Computed values

hybrid DFT (HSE06) gives aluminum rhodium oxide (Al4Rh2O9) (P6322, No. 182) a calculated Eg of 4.19 eV.

DFT (r2SCAN) gives Ti3NbMn2 (P4/mmm) a Curie temperature (Tc) of 485 K, a mean-field critical temperature of 672 K and a Curie–Weiss θ of 672 K.

hybrid DFT (HSE06) predicts that amorphous 28.4Ta2O5-49.6SiO2-13.5Al2O3-8.5SrO (mol%) (remark: a learned potential made the glass) has a calculated band gap including tail states of 5.113 eV.

SCAN predicts that intermetallic LaTiPt2Al (I-4m2, No. 119) (lattice fixed to that of SrTiPt2Al) has an electronic DOS in a window of about ±0.2 eV centered on the Fermi energy of 1.004 states/eV per atom.

r2SCAN+U gives BaCrV2O8 (P-3m1) a nearest-neighbour V–O distance of 1.65 Å, a nearest-neighbour Cr–O distance of 1.88 Å and a nearest-neighbour Ba–O distance of 2.81 Å.

DFT (r2SCAN) gives strontium yttrium titanium oxide (Sr4YTi3O12) (Im-3m, No. 229) a bare intraband plasma frequency ħω_p of 1.48 eV, a lowest-energy plasmon of 0.77 eV, a width of the transparent region above the plasmon frequency of 2.73 eV, a total solar absorptance of an opaque surface of 86 %, a VLT (10 nm film) of 95 % and a mean imaginary part of the interband dielectric function from 800 to 2500 nm of 0.68.

r2SCAN+rVV10 gives La4AsPS2 (P2/m) a Bader partial charge averaged over La sites of 1.64 e, a Bader partial charge averaged over As sites of -1.75 e, a Bader partial charge averaged over P sites of -1.83 e and a Bader partial charge averaged over S sites of -1.49 e.

hybrid DFT (HSE06) predicts that tantalum tungsten nitride (TaW2N3) (R32, No. 155) (lattice fixed to that of TaV2N3) has a bulk elastic modulus of 634 GPa.